compound & symmetry & case & method & remark & result \\
\hline
G-phase Sc6Co16Si7 & - & - & r2SCAN & - & relative change in magnetic moment per unit volumetric strain, (dM/M)/(dV/V) 2.69; K 162 GPa \\
monoclinic C10H24Cl2GeP2 & C2/c, #15 & - & r2SCAN+rVV10 & - & germanium electric field gradient (V_zz) -15.0 ×10²¹ V/m²; Ge quadrupolar asymmetry parameter η_Q 0.98; absolute value of eQV_zz/h at the germanium nucleus 71.3 MHz; highest zero-field quadrupole resonance frequency of the Ge nuclei 10.9 MHz; phosphorus electric field gradient (V_zz) -3.91 ×10²¹ V/m²; P quadrupolar asymmetry parameter η_Q 0.32 \\
monoclinic CaGaSbO5 & C2/c, #15 & conduction electrons & HSE06 with spin–orbit coupling & - & (PF/τ)_max (300 K) 2.5 ×10¹⁰ W/(m K² s); (PF/τ)_max (600 K) 6.8 ×10¹⁰ W/(m K² s); (PF/τ)_max (900 K) 12 ×10¹⁰ W/(m K² s) \\
orthorhombic La2BiCuS5 & Pnma, #62 & - & r2SCAN & - & nearest-neighbour Cu–S distance 2.27 Å; nearest-neighbour Bi–S distance 2.71 Å; nearest-neighbour La–S distance 2.95 Å \\
cubic ordered In0.25Al0.75As & P-43m, #215 & Sn on the In site (Sn(In)) & r2SCAN with HSE06 band edges & - & (1+/0) defect level above the top of the valence band 1.97 eV; (1+/0) defect level below the bottom of the conduction band 0.21 eV \\
tetragonal PtCuAsO & P4/nmm, #129 & - & vdW-DF3-opt2 & doubtful & density of states N(E) averaged over approximately E_F ± 0.2 eV 0.482 states/eV per atom \\
hexagonal ThPtAl & P-62m, #189 & - & r2SCAN & - & (ρλ)_max (worst transport axis) 45.0 ×10⁻¹⁶ Ω m² \\
tetragonal Ca3AgZn2 & P4/mmm, #123 & - & r2SCAN & - & (ρλ)_max (worst transport axis) 11.5 ×10⁻¹⁶ Ω m² \\
orthorhombic Li2Ni2B & Immm, #71 & - & r2SCAN & - & compression modulus 87 GPa \\
CoNiRh14 & Amm2 & - & r2SCAN & - & Co 3d projected DOS at the Fermi level (states/eV per Co atom) 1.24; Ni 3d projected DOS at the Fermi level (states/eV per Ni atom) 0.87; Rh 4d projected DOS at the Fermi level (states/eV per Rh atom) 1.19 \\
monoclinic Ba2Au3Sn5 & C2/c, #15 & - & r2SCAN & - & volume 27 Å^3/atom \\
hexagonal In2Ga3O7 & P63/mmc, #194 & - & r2SCAN & - & theoretical density 6.35 g/cm³; formation energy ΔE_cp relative to the most competing phases 102 meV atom⁻¹; cohesive energy E_c 4.61 eV/atom; density of states at the Fermi level 0.07 per eV per atom \\
CaLaON & Pmma & - & r2SCAN & - & ΔH_f -2.2 eV/atom \\
melilite-type Sr2CuSi2O7 & - & - & r2SCAN shifted to the HSE06 gap & - & long-wavelength refractive index 1.65; electronic contribution to the dielectric constant 2.71; optical constant n at 589 nm 1.67; birefringence in the long-wavelength limit 0.033; optical birefringence at 589 nm 0.043; Abbe coefficient 42 \\
rhombohedral K4Sc3RuO8 & R-3m, #166 & - & r2SCAN & - & VB1–VB2 splitting in the spin channel of the VBM 0.09 eV \\
NiP4O11 & P21/c & - & r2SCAN+U & - & effective DOS N_v (T = 300 K) 3.8e+20 cm^-3; VB1–VB2 splitting in the spin channel of the VBM 0.00 eV; ΔE to VB top of opposite spin 0.29 eV \\
tetragonal Pd2SiS4 & P4/nmm, #129 & - & rev-vdW-DF2 & - & ΔH_f -0.5 eV/atom \\
tetragonal La2Zn3GaGe4 & P-4m2, #115 & - & r2SCAN & - & La 5d orbital occupancy per atom 2.1; centre of gravity of the occupied La 5d states with respect to the Fermi energy -3.38 eV; La 4f orbital occupancy per atom 0.2; centre of gravity of the occupied La 4f states with respect to the Fermi energy -1.66 eV; Zn 3d orbital occupancy per atom 9.9; centre of gravity of the occupied Zn 3d states with respect to the Fermi energy -8.14 eV \\
triclinic Zn7Ge(SH)8Cl8 & P1, #1 & - & derived from HSE06, and from the study of self-trapping (r2SCAN, with the carrier's self-interaction removed), with any spin-orbit correction & - & theoretical energy gap, corrected for any spin-orbit coupling, minus the depth of the self-trapped hole (STH) state measured from the VBM 1.78 eV \\
BiTa3O9 & P21/m & - & r2SCAN & - & energy above the hull (EAH) 11 meV atom⁻¹; cohesive energy E_c 6.76 eV/atom; theoretical density 8.87 g/cm³; DFT+SOC formation energy -2.734 eV/atom \\
rhombohedral KAg2AsCl6 & R3, #146 & - & r2SCAN+rVV10 & - & ΔH_f -1.0 eV/atom \\
monoclinic KCu2(SO4)2(OH)2(20-1) & C2/m, #12 & O-terminated, with SO and H beneath & r2SCAN & - & filled surface-state level above E_v 0.23 eV; azimuthally averaged tensile surface stress -0.1 N/m \\
cubic Zr3SnO8(100) & P-43m, #215 & terminated by 2 O, with ZrSn beneath, from the bulk band edges & r2SCAN & - & E_vac − E_VBM 7.9 eV \\
rock-salt vanadium mononitride(210) & Fm-3m, #225 & VN-terminated, with VN beneath & r2SCAN & - & surface energy per unit area 1.6 J m⁻² \\
K2TlMnI6 & P1 & - & HSE06 & - & theoretical electronic band gap 0.1 eV \\
SrSc2S4 & Cmcm & - & r2SCAN & - & theoretical smallest direct band-gap energy E_g,dir 1.62 eV \\
tetragonal Ag4Cu3Al & I4/mmm, #139 & +3.6% uniaxial strain along [001], other dimensions held & r2SCAN & - & ⟨d_NN⟩ 2.764 Å; minimum distance from Ag to its nearest neighbors 2.752 Å; longest Ag–neighbour distance in the first coordination sphere 2.803 Å \\
Ta3Se4 & P63/m & - & r2SCAN & - & intensity reflection coefficient at 450 nm 42 %; intensity reflection coefficient at 550 nm 41 %; intensity reflection coefficient at 633 nm 41 %; intensity reflection coefficient at 650 nm 41 % \\
monoclinic GaAl2N3 & Cm, #8 & - & r2SCAN & - & elastic stiffness C46 7.4 GPa \\
orthorhombic La2IrGa(010) & Amm2, #38 & - & r2SCAN & - & work function Φ 2.9 eV \\
monoclinic CaMg2F6 & C2/m, #12 & - & r2SCAN & - & phonon free energy at 50 K 55 meV atom⁻¹; phonon free energy at 100 K 54 meV atom⁻¹; phonon free energy at 200 K 43 meV atom⁻¹; phonon free energy at 298 K 25 meV atom⁻¹; phonon free energy at 600 K -70 meV atom⁻¹; phonon free energy at 1000 K -253 meV atom⁻¹ \\
tetragonal AgCuIn2S4 & I-42m, #121 & - & r2SCAN & - & median optical transition energy 4.563 eV \\